| Compound | Space group | Method | Result | measured |
|---|---|---|---|---|
| Ba(BrO3)2·H2O | C2/c | r²SCAN | energy above hull (E_hull) 98 meV/atom; atomization energy per atom 3.26 eV atom⁻¹; density 3.95 g/cm3 | density 3.95 g/cm³ |
| monoclinic TaScMn2O6 | P21/c, no. 14 | r2SCAN+U | energy above hull (E_hull) 25 meV/atom; density 6.35 g/cm3; formation energy per atom including spin-orbit coupling -2.925 eV atom⁻¹ | - |